{"formula": "B1 indium nitride", "case": "-2.4% (001) biaxial strain, out-of-plane dimension fixed", "xc": "WC", "energy difference ΔE with respect to the unstrained lattice [meV/atom]": 19.91, "mean in-plane stress (negative in compression) [GPa]": -11.34}